{"compound": "Hf-Rh-Zn compound Hf₂RhZn", "space_group": "P4/mmm", "method": "r2SCAN meta-GGA", "field gradient Vzz (Hf) [×10²¹ V/m²]": -1.68, "field gradient's asymmetry (Hf)": 0.00, "quadrupole coupling size (Hf) [MHz]": 137, "highest NQR line (Hf) [MHz]": 29.4, "field gradient Vzz (Rh) [×10²¹ V/m²]": -5.73, "field gradient's asymmetry (Rh)": 0.00}